Ru3Ni2Al5 in P4/mmm, no. 123; r2SCAN; theoretical band gap: 0.00 eV
PrSi2 in I4_1/amd, no. 141; r2SCAN; absorption of a small sphere in water (400 to 700 nm): 17 μm²/μm³; absorption of a small sphere in water (700 to 1350 nm): 4.9 μm²/μm³
Ti5C3As2 in R-3m; r2SCAN; elastic constant (C11): 269 GPa; elastic constant (C12): 167 GPa; elastic constant (C13): 138 GPa; elastic constant (C33): 325 GPa; elastic constant (C44): 159 GPa; elastic constant (C14): 0.4 GPa
1T-WS2; optB88-vdW; density of states within about 0.4 eV of the Fermi level: 0.427 states/eV per atom
Sc2S in R-3m, no. 166; r2SCAN; formation energy: -1.37 eV/atom
P4/nmm CaHI(001) on I23 Bi12SiO20(110); r²SCAN+rVV10 with HSE06 band edges; valence offset (film less substrate): -0.41 eV
Y2PdSn in Amm2, no. 38; r2SCAN; wavelength (dip in reflectance): 720 nm; reflectance (dip in reflectance): 47 %
CuHg2GaS4 in I-4; r2SCAN; elastic constant (C11): 91.3 GPa; elastic constant (C12): 61.8 GPa; elastic constant (C13): 60.1 GPa; elastic constant (C33): 84.5 GPa; elastic constant (C44): 34.0 GPa; elastic constant (C66): 34.8 GPa
PaCl4 in I4_1/amd, no. 141, neutral Va_{Pa} defect, Pa-rich; r²SCAN+rVV10; formation energy: 6.46 eV
Ba3SiS5 in Pnma, no. 62, In_{Si} defect; r²SCAN+rVV10, against HSE06's band edges; defect's acceptor level, above the valence-band top: 0.91 eV; defect's deepest level, from the nearer band edge: 0.91 eV
Li2La3Se4 in R-3m, no. 166; r²SCAN+rVV10; magnetic moment: 0.00 μB/atom
YAlSi in I4_1md, no. 109; vdW-DF-cx; density of states within about 0.2 eV of the Fermi level: 0.127 states/eV per atom
amorphous B53Si47 oxynitride with 50% N; r²SCAN+rVV10 (remark: a learned potential made the glass); mean Born charge (B): 2.10 e; mean Born charge (N): -2.05 e; mean Born charge (O): -1.77 e; mean Born charge (Si): 3.28 e
ScMgInGa in Pmmm, no. 47; r2SCAN; interband ε2 (3 eV): 12; interband ε2 (5 eV): 8.9
Mo3Al8 in C2/m, no. 12; r²SCAN + spin-orbit coupling (remark: The undoped crystal's own electrons and holes change the coefficient by 10 μV/K or more up to 10²⁰ per cm³ at 300 K, up to 10²¹ at 600 K and up to 10²¹ at 900 K, and the second set's often at heavier doping and lower temperature too. Those values, of which some even have their sign reversed, hang on the overlap, and on giving electrons and holes the same relaxation time. HSE06 gives these bands a gap of 0.18 eV); undoped Seebeck coefficient (third, 300 K): 7 μV/K; undoped Seebeck coefficient (third, 600 K): -9 μV/K; undoped Seebeck coefficient (third, 900 K): -24 μV/K
Rb2FeF5 in Pnma; r²SCAN+U; isochoric specific heat at 298 K: 0.551 J/(g K)
ZnMgSe (Zn content 6.25%)/MgSSe (Se content 50%) heterostructure (substrate: InP(001)); HSE06 + spin-orbit coupling; electron barrier from the first layer into the second: 0.140 eV; hole barrier from the first layer into the second: 0.250 eV; theoretical first layer's gap: 3.398 eV; theoretical second layer's gap: 3.788 eV
Li5Ce3S8 in R-3m, no. 166; r2SCAN; formation energy: -1.83 eV/atom
ScPSe3S in P-1, no. 2, Va_{S} defect; DD-RSH-CAM (remark: further charges may be stable); transition level above valence band (+2/0): 0.51 eV; transition level below conduction band (+2/0): 1.83 eV
orthorhombic Sc2Se3(001) covered by trigonal PtSe2(0001); r²SCAN+rVV10; shortest distance across: 2.97 Å; interface dipole: -0.0586 eV
Hf4Rh7Ge6 in Im-3m, no. 229; r2SCAN; states at the Fermi level per eV per atom of its element (Hf 5d): 0.36; states at the Fermi level per eV per atom of its element (Rh 4d): 0.37; states at the Fermi level per eV per atom of its element (Ge 4s): 0.050; states at the Fermi level per eV per atom of its element (Ge 4p): 0.094
Mn3Pd2Ga in C2/m, no. 12; r2SCAN; largest atomic moment: 4.05 μB; magnetisation: 0.00 T; size of the spin polarisation at Fermi level: 0.00 %; lead of parallel spins over the best other order: -27 meV per magnetic atom
Ag2MnInS4 in I-4; r2SCAN; elastic constant (C16): -0.6 GPa
BaAu3As in I4mm; r2SCAN; density: 11.3 g/cm³
Ba2Nb2O7 in C2/m, no. 12, +3% uniaxial strain along [010]; r2SCAN; energy relative to the unstrained cell: 1.116 meV/atom; uniaxial stress, positive in tension: 0.624 GPa
Rb2Se3 in Cmc21; r2SCAN (remark: signs depend on the cell's orientation); second-harmonic coefficient (d31): -196 pm/V; second-harmonic coefficient (d33): -195 pm/V; second-harmonic coefficient (d32): -6.20 pm/V
LiRa2AmO6 in Fm-3m, no. 225; r²SCAN shifted to the HSE06 gap; refractive index at long wavelengths: 2.17; electronic permittivity: 4.73; refractive index at 589 nm: 2.38; onset of direct absorption at 1 per μm: 2.17 eV; theoretical onset above band gap: 0.08 eV; onset of direct absorption at 10 per μm: 2.38 eV
amorphous Co77B23; r2SCAN (remark: a learned potential made the glass); density: 8.30 g/cm³
LuMn26Co27 in R3m; r2SCAN; largest atomic moment: 3.16 μB; magnetisation: 2.08 T; size of the spin polarisation at Fermi level: 76 %; lead of parallel spins over the best other order: 23 meV per magnetic atom
BaFeRhP2 in I-4m2, no. 119, +1% uniaxial strain along [001]; r2SCAN; volume: 19.0 Å³/atom
AgMg2WO6 in P1, no. 1; r²SCAN and HSE06 (remark: signs depend on the cell's orientation); piezoelectric stress coefficient (e31): 0.41 C/m²; piezoelectric stress coefficient (e32): 0.15 C/m²; piezoelectric stress coefficient (e33): 0.89 C/m²; piezoelectric stress coefficient (e34): 1.15 C/m²; piezoelectric stress coefficient (e35): -0.18 C/m²; piezoelectric stress coefficient (e36): -0.12 C/m²
C18H22N2O4 in P-1, no. 2; r²SCAN+rVV10; electron density of states mass: 4.4 m_e; effective density of conduction states at 300 K: 2.3e+20 per cm³; distance to the next conduction band: 0.31 eV; hole mass: 23 m_e; hole density of states mass: 14 m_e; effective density of valence states at 300 K: 1.3e+21 per cm³